Computed values

1. Ca2RuIrGaSi in Pmm2: PET-MAD-S 1.6 (machine-learned potential) volume of the conventional unit cell 124.6 Å³, number of formula units Z 1, volume per atom 20.77 Å³
2. Cs2Rb2TeSe in Aem2: PBEsol (remark: doubtful: it relaxed to a cell whose proportions differ from the given one's by over 8%) volume of the conventional unit cell 2339 Å³, number of formula units Z 8, volume per atom 48.72 Å³
3. Ag12CuAu in Cmmm: SevenNet-l3i5 (machine-learned potential) unit cell volume (Z = 2) 493.9 Å³
4. Zr3CoSi3 in C2/m: r²SCAN cell volume V (Z = 4) 461.2 Å³
5. rock-salt potassium hydride: PET-OMat-S (machine-learned potential) cell volume V 185.3 Å³, number of atoms in the cell 8, volume per atom 23.17 Å³
6. ilmenite-type MgSnO3 in R-3: MACE-MPA-0 (machine-learned potential) conventional cell volume (hexagonal axes) 351.0 Å³, number of formula units Z 6, volume per atom 11.70 Å³
7. AlSeBr7 in R3m: r2SCAN+rVV10 conventional cell volume (hexagonal axes, 27 atoms) 955.5 Å³
8. TaMo2S5Se in P3m1: vdW-DF2 unit cell volume (Z = 1) 189.3 Å³, volume per atom 21.03 Å³
9. titanium tetrabromide in P2/c: PET-MAD-S 1.6+D3(BJ) (machine-learned potential) unit cell volume (Z = 2) 295.5 Å³
10. Na2GeBr4 in Cmmm: r²SCAN unit cell volume 412.7 Å³, number of atoms in the cell 14
11. ordered Rb0.8Na0.2H in R-3m: PET-MAD-S 1.6+D3(BJ) (machine-learned potential) unit cell volume (hexagonal axes) 697.2 Å³, number of atoms in the cell 30
12. Fe2CdSi in P4/mmm: PBEsol unit cell volume (Z = 1) 50.32 Å³
13. CsAgSe in P63/mmc: LDA conventional cell volume (6 atoms) 178.9 Å³
14. B4NP2Sb in P3m1: r²SCAN conventional cell volume 94.93 Å³, number of formula units Z 1
15. RbCdAuS2 in P2/c: r2SCAN+rVV10 unit cell volume 266.6 Å³, number of formula units Z 2
16. NbCrPt14 in P-1: HSE06 unit-cell volume (16 atoms) 242.8 Å³
17. RuCuZnGa in Pmmm: r²SCAN unit cell volume (Z = 1) 52.32 Å³, volume per atom 13.08 Å³
18. Pd3CoPtNi5 in Pm: EAM (force field) volume of the unit cell (10 atoms) 125.4 Å³
19. HfPdBi in P-62m: r²SCAN cell volume V 187.6 Å³, number of formula units Z 3, volume per atom 20.85 Å³
20. SrPbCdO2Cl2 in Cm: SevenNet-l3i5 (machine-learned potential) unit cell volume 317.2 Å³, number of atoms in the cell 14
21. Ti3Ta2VN6 in Amm2: PBE unit cell volume 236.7 Å³, number of atoms in the cell 24
22. CsMgIrCl6 in P312: PET-MAD-S 1.6 (machine-learned potential) unit cell volume (Z = 1) 271.0 Å³
23. KTaS3 in Pm-3m: PBEsol volume of the conventional unit cell 111.3 Å³, number of atoms in the cell 5, volume per atom 22.26 Å³
24. beta-mercuric sulfide in F-43m: PET-OMat-S+D3(BJ) (machine-learned potential) volume of the unit cell (Z = 4) 207.5 Å³